{"compound": "C2CrNb2W", "space_group": "P4mm, No. 99", "method": "BLYP", "remark": "doubtful: it includes the strain energy of another functional's geometry", "formation energy [eV/atom]": -0.42}
{"compound": "Hf2MoNb2Ta", "space_group": "Imma, No. 74", "method": "DFT-r2SCAN", "density [g/cm³]": 12.02, "mean distance to the nearest neighbour [Å]": 2.818, "lattice constant a [Å]": 4.696, "lattice constant b [Å]": 4.703, "lattice constant c [Å]": 20.52, "mean distance from Ta to its 13 nearest neighbours [Å]": 3.021}